Simulation summary

Task: estimate the DFT-r2SCAN result for LaF (lanthanum monofluoride) [P4₂/mmc, #131].
Answer: volume 23.9 Å³ per atom

Q: What does DFT-HSE06 give for Cs₂SnO₃ (cesium stannate) [Cmcm, #63]?
A: The volume is 21.5 Å³ per atom.